Computed values

Task: estimate the G0W0 from r2SCAN result for pyrochlore Y2Hf2O7 (space group Fd-3m).
Answer: G0W0 Fermi surface complexity factor for holes 1.8, single-shot GW effective mass of holes in the lightest direction 1.22 m_e, mh* (G0W0, heaviest direction) 1.22 m_e, assured Fermi surface complexity factor for holes from G0W0 1.7 and assured hole density-of-states effective mass (G0W0) 1.73 m_e

Task: estimate the G0W0 from r2SCAN result for cubic Zn2Sn3O8 (space group P4_332, No. 212).
Answer: G0W0 Fermi surface complexity factor for holes 5.3, single-shot GW effective mass of holes in the lightest direction 4.23 m_e, mh* (G0W0, heaviest direction) 4.23 m_e, assured Fermi surface complexity factor for holes from G0W0 5.3 and assured hole density-of-states effective mass (G0W0) 12.79 m_e